Calculated properties

Compound & Symmetry & Theory & Result \\
\hline
Ni$_{2}$PdNpO$_{8}$ & Cmmm & r2SCAN+U & saturation magnetisation μ_0M_s 0.44 T; Fermi-level spin polarization 96 % \\
Mg$_{2}$CoNb$_{2}$O$_{8}$ & C2/c & r2SCAN+U & saturation magnetisation μ_0M_s 0.24 T \\